Within r²SCAN, cubic AuCd in P2$_1$3 is found to have a conventional cell volume of 154.4 Å³ and a number of formula units Z of 4.
Within PET-OMAD-S (machine-learned potential), tetragonal BaMgBiH in P4/nmm is found to have a unit-cell volume (Z = 2) of 202.8 Å³.